Formula & Space group & Theory & N_3d(E_F) of Ni in states/(eV·Ni atom) & N_3d(E_F) of Cu in states/(eV·Cu atom) \\
\hline
monoclinic Mg8NiCu2 & C2/m & r2SCAN & 0.50 & 0.040 \\